Formula	Space group	Functional	Conventional cell volume [Å³]	Number of atoms in the cell	Volume per atom [Å³]
Ca2MnAl2GeSi2	P3m1	r²SCAN	174.0	8	21.75